LDA gives a substitutional Ta impurity at the Zn site (TaZn) in orthorhombic zinc silicon nitride (site fraction 1/8) a calculated ε(lowest unoccupied) − ε(highest occupied) of 0.000 eV.
HSE06 predicts that a neutral O vacancy (next to 1 Fe) in Sr4FeSbO8 (Cmmm) (28-atom cell) (remark: not the ground state) has a calculated ε(lowest unoccupied) − ε(highest occupied) of 0.886 eV, a total spin moment ms of the cell of 8 Bohr magnetons and a maximum atom-resolved spin moment of 3.899 Bohr magnetons.
PBEsol gives Ru substituting for Ge in stannite Cu2CdGeSe4 (I-42m) (1 in 4) a calculated ε(lowest unoccupied) − ε(highest occupied) of 0.000 eV.
r²SCAN gives a neutral vacant Zn site (VZn) in tetragonal ZnRuTi (I4mm) (calculated in a cell of 27 atoms) a calculated ε(lowest unoccupied) − ε(highest occupied) of 0.000 eV.
rMS-RPBEl gives orthorhombic CuSbS (Pnma) a calculated ε(lowest unoccupied) − ε(highest occupied) of 0.030 eV.
r²SCAN gives a substitutional N impurity at the S site (NS) (site 2 of 4) in monoclinic SrB2S4 (Cc) (site fraction 1/24) a calculated ε(lowest unoccupied) − ε(highest occupied) of 1.216 eV.
WC gives a neutral Cl vacancy in Cs2PtCl2Br2 (Pmm2) (28-atom cell) a calculated ε(lowest unoccupied) − ε(highest occupied) of 0.768 eV.
HISS gives a substitutional Ti impurity at the Al site (TiAl) in yttrium orthoaluminate perovskite (site fraction 1/8) a calculated ε(lowest unoccupied) − ε(highest occupied) of 4.169 eV, a total spin moment ms of the cell of 1 Bohr magnetons and a maximum atom-resolved spin moment of 0.740 Bohr magnetons.
CAM-B3LYP gives neutral antisite Sb on the In sublattice (SbIn) (site 2 of 2) in monoclinic Al2InSb3 (Pm) (calculated in a cell of 48 atoms) a calculated ε(lowest unoccupied) − ε(highest occupied) of 2.747 eV.